Calculated properties

La2Ni5Cu5 (Pmmm) by r²SCAN → energy above hull 0.0 meV/atom, cohesive energy 4.43 eV/atom, states at Fermi level 0.53 per eV per atom, unenhanced Sommerfeld coefficient 14.9 mJ/(mol K²), density 8.42 g/cm³
Sr2AuGe3 (Fmmm) by r²SCAN → energy above hull 0.0 meV/atom, cohesive energy 3.83 eV/atom, states at Fermi level 0.13 per eV per atom, unenhanced Sommerfeld coefficient 1.86 mJ/(mol K²), density 6.52 g/cm³, formation energy with spin-orbit coupling -0.730 eV/atom
SrMgNiZn<sub>2</sub> (Imm2) by r²SCAN → energy above hull 106 meV/atom, cohesive energy 2.35 eV/atom, states at Fermi level 0.53 per eV per atom, unenhanced Sommerfeld coefficient 6.25 mJ/(mol K²), density 4.93 g/cm³
V<sub>2</sub>Pd<sub>5</sub> (C2/c) by PBEsol+DMFT → electronic heat capacity coefficient γ 39.312 mJ/(mol K²)
ordered Zr<sub>0.5</sub>Ti<sub>2.5</sub>GaO (Amm2) by PBEsol+DMFT → electronic heat capacity coefficient γ 9.645 mJ/(mol K²)
pyrite-type ZnSe<sub>2</sub> by r²SCAN → vibrational entropy (50 K) 15.6 J/(mol K), vibrational entropy (100 K) 45.3 J/(mol K), vibrational entropy (200 K) 88.8 J/(mol K), vibrational entropy (298 K) 117.0 J/(mol K), vibrational entropy (600 K) 168.3 J/(mol K), vibrational entropy (1000 K) 206.1 J/(mol K)
WCo3 (Pmmn) by PBEsol+DMFT → electronic heat capacity coefficient γ 24.316 mJ/(mol K²)
TiNiGa (P-62m) by PBEsol+DMFT at 600 K with a fixed double counting → magnetic ions' share of the states at the poorer edge of the gap by DMFT, taken as 0 if there is no gap or a wide band sets it 0.00 %, electronic heat capacity coefficient by DMFT 7.32 mJ/(mol K²)
Mg<sub>4</sub>VPt<sub>5</sub> (P4/mmm) by r²SCAN → energy above hull 31 meV/atom, cohesive energy 4.83 eV/atom, states at Fermi level 0.34 per eV per atom, unenhanced Sommerfeld coefficient 7.9 mJ/(mol K²), density 12.2 g/cm³, formation energy with spin-orbit coupling -0.803 eV/atom
Ba<sub>3</sub>In<sub>2</sub>O<sub>5</sub>Se (P4/mmm) by r²SCAN → isochoric heat capacity (50 K) 85 J/(mol K), isochoric heat capacity (100 K) 156 J/(mol K), isochoric heat capacity (200 K) 218 J/(mol K), isochoric heat capacity (298 K) 242 J/(mol K), isochoric heat capacity (600 K) 265 J/(mol K), isochoric heat capacity (1000 K) 271 J/(mol K)
Sm<sub>2</sub>Co<sub>15</sub>Ga<sub>2</sub> (R-3m) by r²SCAN → energy above hull 83 meV/atom, states at Fermi level 0.65 per eV per atom, unenhanced Sommerfeld coefficient 29.3 mJ/(mol K²), density 8.87 g/cm³, net moment without 4f moments 23.81 μB per formula unit
Ti<sub>2</sub>MnAu (P4/mmm) by r²SCAN → energy above hull 48 meV/atom, cohesive energy 4.31 eV/atom, states at Fermi level 0.60 per eV per atom, unenhanced Sommerfeld coefficient 5.64 mJ/(mol K²), density 8.89 g/cm³, formation energy with spin-orbit coupling -0.320 eV/atom
La<sub>2</sub>C (Cmce) by r2SCAN+rVV10 → energy above hull 0.0 meV/atom, cohesive energy 5.61 eV/atom, states at Fermi level 0.60 per eV per atom, unenhanced Sommerfeld coefficient 4.20 mJ/(mol K²), density 5.83 g/cm³
layered perovskite Sr2RuO4 (I4/mmm), j: 0.31, double counting: following, bands: pbesol, kelvin: 600 by PBEsol+DMFT at 600 K with J = 0.31 eV, paramagnetic → paramagnet's gap by DMFT 0.0 eV, mass enhancement by DMFT 1.54, electronic heat capacity coefficient γ by DMFT, per formula unit 15.3 mJ/(mol K²), paramagnet's largest lasting local moment along one axis by DMFT 0.55 μB, largest instantaneous local moment along one axis by DMFT 1.583 μB; vs measured: Sr2RuO4 (I4/mmm): Sommerfeld coefficient = 38.01 mJ/(mol K²) (normal state)
Hf2Ni4GaAl (P-3m1) by r²SCAN → energy above hull 0.0 meV/atom, cohesive energy 5.35 eV/atom, states at Fermi level 0.58 per eV per atom, unenhanced Sommerfeld coefficient 10.96 mJ/(mol K²), density 10.09 g/cm³, formation energy with spin-orbit coupling -0.635 eV/atom
WZn<sub>7</sub> (Fm-3m) by r²SCAN → energy above hull 60 meV/atom, cohesive energy 2.22 eV/atom, states at Fermi level 0.24 per eV per atom, unenhanced Sommerfeld coefficient 4.56 mJ/(mol K²), density 9.34 g/cm³, formation energy with spin-orbit coupling 0.066 eV/atom
CoPd<sub>2</sub>Ni<sub>5</sub>(001) (Immm), 7.5 Å film by PBEsol+DMFT → electronic heat capacity coefficient γ 193.44 mJ/(mol K²)
YZn<sub>2</sub> (Imma) by r²SCAN → energy above hull 0.0 meV/atom, cohesive energy 2.81 eV/atom, states at Fermi level 0.52 per eV per atom, unenhanced Sommerfeld coefficient 3.69 mJ/(mol K²), density 6.17 g/cm³
Sr<sub>3</sub>SnTe<sub>4</sub> (Cmmm) by a learned potential, harmonic, at constant volume, on a structure that the potential relaxed and DFT didn't → harmonic heat capacity at 298 K by a learned potential 196.0 J/(mol K)
Hf14ZrMoO32 (P1), element: Mo by a learned potential, harmonic, at constant volume, without any electrons' part, on a structure that the potential relaxed and DFT didn't → harmonic heat capacity at 298 K by a learned potential 893 J/(mol K)
BaRuRhGe2 (I-4m2) by r²SCAN → energy above hull 0.0 meV/atom, cohesive energy 4.99 eV/atom, states at Fermi level 0.37 per eV per atom, unenhanced Sommerfeld coefficient 4.35 mJ/(mol K²), density 7.64 g/cm³
Rh<sub>3</sub>PdIn<sub>4</sub> (R-3m) by r²SCAN → energy above hull 24 meV/atom, cohesive energy 4.26 eV/atom, states at Fermi level 0.74 per eV per atom, unenhanced Sommerfeld coefficient 13.84 mJ/(mol K²), density 10.87 g/cm³
YNb<sub>2</sub>Pd<sub>9</sub> (P4/mmm) by r²SCAN → energy above hull 62 meV/atom, cohesive energy 5.02 eV/atom, states at Fermi level 0.63 per eV per atom, unenhanced Sommerfeld coefficient 17.9 mJ/(mol K²), density 10.72 g/cm³
a-Ta<sub>0.76</sub>La<sub>0.24</sub>O<sub>2.26</sub> by r2SCAN+rVV10 (remark: a learned potential made the glass) → vibrational entropy at 300 K 2.59 k_B per atom, zero-point energy 68.1 meV/atom